DFT results

When tetragonal MnAu2 [I4/mmm, no. 139] is calculated with DFT (PBEsol) (remark: without LO-TO splitting), the top zone-centre optical mode is 190 cm-1.

When K2PbBr6 [I4/m] is calculated with PBEsol+D3, the average electron effective mass is 0.30 m_e.

When monoclinic ordered AlSeI0.5Cl0.5 [Cm, no. 8] is calculated with r2SCAN+rVV10, the first-neighbor distance r(Al–Cl) is 2.10 Å, the first-neighbor distance r(Al–Se) is 2.44 Å and the first-neighbor distance r(Al–I) is 2.47 Å.

When tetragonal BaScPd2 [P4/mmm, no. 123] is calculated with DFT (r2SCAN), the first-neighbor distance r(Sc–Pd) is 2.83 Å and the first-neighbor distance r(Ba–Pd) is 3.39 Å.

When orthorhombic ZnSnO3 [Pnc2, no. 30] is calculated with DFT (r2SCAN), the E_f is -1.7 eV atom⁻¹.

When monoclinic RbAgPuSeS2 [P2_1/m, no. 11] is calculated with r2SCAN+rVV10, the magnetic moment on the silver atom is -0.04 μB, the magnetic moment on the plutonium atom is 4.15 μB and the magnetic moment on the selenium atom is -0.12 μB.

When Pb4CdSeTe4 [I4/mmm] is calculated with SCAN, the orientationally averaged effective hole mass (harmonic average) is 0.132 m_e and the median energy of optical excitations is 2.150 eV.

When the (021) face of orthorhombic Mn2PdPt [Cmmm, no. 65] is calculated with DFT (r2SCAN), the surface energy per unit area is 1.7 J/m².

We ran HSE06+BSE on CsNaC2 [Pmmn] and found that its exciton binding energy (lowest direct state) is 1.333 eV, its first bright exciton energy E_X is 4.201 eV and its index of refraction n at a wavelength of 589 nm accounting for electron-hole attraction is 1.898.

We ran r2SCAN+U+rVV10 on K3NaFeCl6 [C2/c] and found that its Na-site V_zz is -0.61 ×10²¹ V/m², its Na quadrupolar asymmetry parameter η_Q is 0.07, its Na quadrupolar coupling constant C_Q (absolute value) is 1.53 MHz, its highest-frequency Na NQR line is 0.767 MHz, its Fe-site V_zz is 20.3 ×10²¹ V/m² and its Fe quadrupolar asymmetry parameter η_Q is 0.10.

When orthorhombic ordered MnSn0.5Si0.5O3 [Pnma, no. 62] is calculated with r2SCAN+U+rVV10, the computed energy band gap is 1.7 eV.

We ran HISS on tetragonal Ti2PtAg [P4/mmm, no. 123] and found that its electronic density of states near the Fermi level (within about 0.2 eV) is 0.843 states/eV per atom and its Fermi-surface average of v_F is 4.687 10⁵ m/s.

We ran DFT (r2SCAN) on tetragonal HfZr2Ni4Bi2Sb2 [I-42m, no. 121] and found that its F_vib(50 K) is 29 meV atom⁻¹, its F_vib(100 K) is 25 meV atom⁻¹, its F_vib(200 K) is 6 meV atom⁻¹, its F_vib(298 K) is -25 meV atom⁻¹, its F_vib(600 K) is -161 meV atom⁻¹ and its F_vib(1000 K) is -402 meV atom⁻¹.

We ran r2SCAN+rVV10 on a cubic LuS(100)/orthorhombic AlGaN2(100) [wurtzite (11-20)] stack (remark: this method failed a lab check: work of separation) and found that its ideal work of separation is 2.33 J/m².

When Sr2Pd3CuSi2 [P3m1] is calculated with DFT (r2SCAN), the atomic volume is 21 Å^3/atom.

When orthorhombic CaCuO(AsO4) [P2_12_12_1, no. 19] is calculated with DFT (r2SCAN), the second-order elastic constant C44 is 28.2 GPa, the second-order elastic constant C55 is 42.7 GPa and the second-order elastic constant C66 is 46.9 GPa.